{"formula": "orthorhombic Sc2SiTe", "sg": "Cmcm", "xc": "r2SCAN", "cell volume (Z = 4) [Å³]": 353.8}
{"formula": "C16H32CoN2O16P4", "sg": "P-1", "xc": "r2SCAN+rVV10", "unit cell volume [Å³]": 668.1, "number of atoms in the cell": 71}
{"formula": "tetragonal Br2NaRb", "sg": "P4/mmm", "xc": "LDA", "unit cell volume [Å³]": 127.9, "number of atoms in the cell": 4, "volume per atom [Å³]": 31.98}
{"formula": "hexagonal N2NbV", "sg": "P-6m2", "xc": "LDA", "cell volume V [Å³]": 37.52, "number of formula units Z": 1, "volume per atom [Å³]": 9.379}
{"formula": "orthorhombic AgMo3PtW3", "sg": "Pmmm", "xc": "r2SCAN", "unit cell volume (Z = 1) [Å³]": 125.0}
{"formula": "HfVSe4", "sg": "P4/mmm", "xc": "PET-OMat-S (machine-learned potential)", "unit cell volume (6 atoms) [Å³]": 131.3}
{"formula": "tetragonal PdTa2", "sg": "P4/nmm", "xc": "PBEsol", "conventional cell volume [Å³]": 99.58, "number of formula units Z": 2}
{"formula": "cubic Al2OTi6", "sg": "Fm-3m", "xc": "r2SCAN", "volume of the unit cell [Å³]": 539.8, "number of atoms in the cell": 36}